Computed values

At the LDA level, MgSnO2 (P4mm) shows a unit cell volume (4 atoms) of 66.53 Å³.